Calculated properties

Bi3AlO6 [Cmc21, orthorhombic] by r²SCAN (remark: signs depend on the cell's orientation) => second-order nonlinear coefficient d32 5.89 pm/V, second-order nonlinear coefficient d31 4.74 pm/V, second-order nonlinear coefficient d33 -2.84 pm/V
BaCaZnAs2 [Cmc21, orthorhombic] by r²SCAN (remark: signs depend on the cell's orientation) => second-order nonlinear coefficient d33 -9.15 pm/V, second-order nonlinear coefficient d32 -3.92 pm/V, second-order nonlinear coefficient d31 2.73 pm/V
BaCa(BO3)F [Cm, monoclinic] by r²SCAN (remark: signs depend on the cell's orientation) => second-order nonlinear coefficient d32 -0.95 pm/V, second-order nonlinear coefficient d31 0.94 pm/V, second-order nonlinear coefficient d11 0.22 pm/V, second-order nonlinear coefficient d13 -0.14 pm/V, second-order nonlinear coefficient d12 -0.14 pm/V, second-order nonlinear coefficient d33 0.04 pm/V
NSe2 [P1, triclinic] by r²SCAN (remark: signs depend on the cell's orientation) => second-order nonlinear coefficient d12 -1.79 pm/V, second-order nonlinear coefficient d31 1.05 pm/V, second-order nonlinear coefficient d32 0.58 pm/V, second-order nonlinear coefficient d11 0.16 pm/V
ZnO [P63mc, hexagonal] by r²SCAN (remark: signs depend on the cell's orientation) => second-order nonlinear coefficient d33 -24.0 pm/V, second-order nonlinear coefficient d31 10.5 pm/V
ScInSe3 [Cmc21, orthorhombic] by r²SCAN (remark: signs depend on the cell's orientation) => second-order nonlinear coefficient d31 -19.7 pm/V, second-order nonlinear coefficient d33 12.4 pm/V, second-order nonlinear coefficient d32 -0.16 pm/V
Bi4GeS7 [Cm, monoclinic] by r²SCAN (remark: signs depend on the cell's orientation) => second-order nonlinear coefficient d13 -49.0 pm/V, second-order nonlinear coefficient d32 33.5 pm/V, second-order nonlinear coefficient d33 31.4 pm/V, second-order nonlinear coefficient d12 -26.1 pm/V, second-order nonlinear coefficient d31 18.1 pm/V, second-order nonlinear coefficient d11 2.37 pm/V
Li3(N2H4)(BH4)3 [P21, monoclinic] by r²SCAN (remark: signs depend on the cell's orientation) => second-order nonlinear coefficient d16 -0.12 pm/V, second-order nonlinear coefficient d23 -0.10 pm/V, second-order nonlinear coefficient d14 0.08 pm/V, second-order nonlinear coefficient d22 0.04 pm/V
HgGeSe [Pmn21] by r²SCAN (remark: signs depend on the cell's orientation) => second-order nonlinear coefficient d33 -62.2 pm/V, second-order nonlinear coefficient d31 -9.13 pm/V, second-order nonlinear coefficient d32 -2.42 pm/V
Ba5As2O2 [Ima2, orthorhombic] by r²SCAN (remark: signs depend on the cell's orientation) => second-order nonlinear coefficient d33 32.8 pm/V, second-order nonlinear coefficient d31 12.2 pm/V, second-order nonlinear coefficient d32 1.74 pm/V
zinc-blende AlP [F-43m, cubic] by r²SCAN (remark: signs depend on the cell's orientation) => second-order nonlinear coefficient d14 16.2 pm/V
Sr2MgBiSb [Cmc21] by r²SCAN (remark: signs depend on the cell's orientation) => second-order nonlinear coefficient d33 -13.8 pm/V, second-order nonlinear coefficient d31 10.1 pm/V, second-order nonlinear coefficient d32 -9.40 pm/V